{"formula": "Fe2NiPd6 intermetallic", "sg": "Fmmm", "xc": "r²SCAN", "energy above the convex hull [meV atom⁻¹]": 0.0, "cohesive energy [eV/atom]": 4.44, "density of states at the Fermi level [per eV per atom]": 0.51, "bare electronic specific heat coefficient γ [mJ/(mol K²)]": 10.80, "theoretical density [g/cc]": 10.68}
{"formula": "V6RuGa intermetallic", "sg": "Pm-3", "xc": "r²SCAN", "energy above the convex hull [meV atom⁻¹]": 26, "cohesive energy [eV/atom]": 4.93, "density of states at the Fermi level [per eV per atom]": 0.83, "bare electronic specific heat coefficient γ [mJ/(mol K²)]": 15.68, "theoretical density [g/cc]": 7.42}
{"formula": "SrTm2O4 (strontium thulium oxide)", "sg": "Pnma", "xc": "r²SCAN", "lattice vibrational entropy at 50 K [J/(mol K)]": 12.6, "lattice vibrational entropy at 100 K [J/(mol K)]": 44.8, "lattice vibrational entropy at 200 K [J/(mol K)]": 111.3, "lattice vibrational entropy at 298 K [J/(mol K)]": 165.2, "lattice vibrational entropy at 600 K [J/(mol K)]": 275.1, "lattice vibrational entropy at 1000 K [J/(mol K)]": 361.9}
{"formula": "CuZn2ScO4 (copper zinc scandium oxide)", "sg": "P-3m1", "xc": "r²SCAN, quasi-harmonic to first order, at constant pressure, with the electrons' part, if any", "heat capacity at constant pressure at room temperature (r2SCAN) [J/(mol K)]": 158.4}
{"formula": "K4SnTe2Se2", "sg": "Pnma", "xc": "r²SCAN+rVV10", "constant-volume heat capacity at 50 K [J/(mol K)]": 121.5, "constant-volume heat capacity at 100 K [J/(mol K)]": 183.6, "constant-volume heat capacity at 200 K [J/(mol K)]": 212.4, "constant-volume heat capacity at 298 K [J/(mol K)]": 218.7, "constant-volume heat capacity at 600 K [J/(mol K)]": 223.2, "constant-volume heat capacity at 1000 K [J/(mol K)]": 224.1}
{"formula": "Ca5Pd7O12 (calcium palladium oxide)", "sg": "Pmma", "xc": "r²SCAN, harmonic, at constant volume", "molar heat capacity at constant volume at 298 K (harmonic, r²SCAN) [J/(mol K)]": 485}
{"formula": "MgNi2O3(O2)", "sg": "Cmcm", "xc": "r²SCAN+U", "energy above the convex hull [meV atom⁻¹]": 188, "density of states at the Fermi level [per eV per atom]": 0.14, "bare electronic specific heat coefficient γ [mJ/(mol K²)]": 2.56, "theoretical density [g/cc]": 3.49}
{"formula": "YMg4Zn2", "sg": "P42/mnm", "xc": "r²SCAN", "energy above the convex hull [meV atom⁻¹]": 59, "cohesive energy [eV/atom]": 2.13, "density of states at the Fermi level [per eV per atom]": 0.42, "bare electronic specific heat coefficient γ [mJ/(mol K²)]": 6.86, "theoretical density [g/cc]": 3.55}
{"formula": "L12 NiPt3", "xc": "PBEsol+DMFT at 600 K with a fixed double counting", "proportion of states on the magnetic ions at the poorer edge of the DMFT band gap, defined as 0 if the gap is absent or set by a broad band [%]": 0.00, "electronic heat capacity coefficient by DMFT [mJ/(mol K²)]": 28.4}
{"formula": "FeCoSi2 (iron cobalt silicide)", "sg": "C2/m", "xc": "PBEsol+DMFT", "electronic specific heat coefficient [mJ/(mol K²)]": 14.808}
{"formula": "YNi4Sn", "sg": "Cmmm", "xc": "r²SCAN", "energy above the convex hull [meV atom⁻¹]": 19, "cohesive energy [eV/atom]": 4.69, "density of states at the Fermi level [per eV per atom]": 0.79, "bare electronic specific heat coefficient γ [mJ/(mol K²)]": 11.16, "theoretical density [g/cc]": 8.17, "heat of formation with spin-orbit effects included [eV/atom]": -0.358}
{"formula": "La2Pd2Pb intermetallic", "sg": "P4/mbm", "xc": "r²SCAN", "energy above the convex hull [meV atom⁻¹]": 0.0, "cohesive energy [eV/atom]": 4.68, "density of states at the Fermi level [per eV per atom]": 0.52, "bare electronic specific heat coefficient γ [mJ/(mol K²)]": 6.15, "theoretical density [g/cc]": 9.16, "heat of formation with spin-orbit effects included [eV/atom]": -0.911}
{"formula": "Ba2PtBi2 intermetallic", "sg": "C2/m", "xc": "r²SCAN+rVV10", "energy above the convex hull [meV atom⁻¹]": 52, "cohesive energy [eV/atom]": 4.05, "density of states at the Fermi level [per eV per atom]": 0.41, "bare electronic specific heat coefficient γ [mJ/(mol K²)]": 4.85, "theoretical density [g/cc]": 8.75, "heat of formation with spin-orbit effects included [eV/atom]": -0.894}
{"formula": "FeRhIr2 intermetallic", "sg": "P4/mmm", "xc": "r²SCAN", "energy above the convex hull [meV atom⁻¹]": 53, "cohesive energy [eV/atom]": 6.16, "density of states at the Fermi level [per eV per atom]": 0.88, "bare electronic specific heat coefficient γ [mJ/(mol K²)]": 8.28, "theoretical density [g/cc]": 16.61, "heat of formation with spin-orbit effects included [eV/atom]": -0.082}
{"formula": "Ag2Cu3Al intermetallic", "case": "thin (001)-oriented layer, thickness t ≈ 13 Å (ordered-cell indices), Co substitution at the outermost Ag sites", "xc": "PBEsol+DMFT", "electronic specific heat coefficient [mJ/(mol K²)]": 46.746}
{"formula": "Pt5InAs (platinum indium arsenide)", "sg": "P4/mmm", "xc": "r²SCAN", "energy above the convex hull [meV atom⁻¹]": 0.0, "cohesive energy [eV/atom]": 5.21, "density of states at the Fermi level [per eV per atom]": 0.14, "bare electronic specific heat coefficient γ [mJ/(mol K²)]": 2.24, "theoretical density [g/cc]": 16.84, "heat of formation with spin-orbit effects included [eV/atom]": -0.355}